Simulation summary

Calculations on CdPbO3 (space group R-3c, No. 167) with PBEsol (remark: without LO-TO splitting) yield a maximum zone-center phonon frequency (no LO-TO splitting) of 537 cm-1.